{"compound": "amorphous Si0.78Zr0.22O0.706N0.863", "method": "r2SCAN+rVV10", "remark": "a learned potential made the glass", "vibrational entropy at 300 K [k_B per atom]": 1.55, "zero-point energy [meV/atom]": 100}
{"compound": "amorphous Si68P20K12 oxide", "method": "r2SCAN+rVV10", "remark": "a learned potential made the glass", "vibrational entropy at 300 K [k_B per atom]": 1.92, "zero-point energy [meV/atom]": 101}
{"compound": "amorphous Hf56Sc44 oxide", "method": "r2SCAN+rVV10", "remark": "a learned potential made the glass", "vibrational entropy at 300 K [k_B per atom]": 2.31, "zero-point energy [meV/atom]": 68.1}
{"compound": "amorphous B41Si40Ti19 oxide", "method": "r2SCAN+rVV10", "remark": "a learned potential made the glass", "vibrational entropy at 300 K [k_B per atom]": 1.78, "zero-point energy [meV/atom]": 108}
{"compound": "Co86Zr8B6 glass", "method": "r2SCAN", "remark": "a learned potential made the glass", "vibrational entropy at 300 K [k_B per atom]": 3.52, "zero-point energy [meV/atom]": 38.8}
{"compound": "amorphous 56SnO2·29.7ZnO·10.3Al2O3·4In2O3", "method": "r2SCAN+rVV10", "remark": "a learned potential made the glass", "vibrational entropy at 300 K [k_B per atom]": 2.33, "zero-point energy [meV/atom]": 69.8}
{"compound": "Fe67.5V7.5P15C10 glass", "method": "r2SCAN", "remark": "a learned potential made the glass", "vibrational entropy at 300 K [k_B per atom]": 3.16, "zero-point energy [meV/atom]": 45.9}
{"compound": "amorphous 40.8Al2O3·59.2SiO2", "method": "r2SCAN+rVV10", "remark": "a learned potential made the glass", "vibrational entropy at 300 K [k_B per atom]": 1.62, "zero-point energy [meV/atom]": 97.1}